mercury(I) tellurite (space group Pma2) by r2SCAN+rVV10 -> net moment 0.00 μB per atom
Au1 F1 Sr1 Te1 (space group Cmme) by r2SCAN+rVV10 -> volume 23.2 Å³ per atom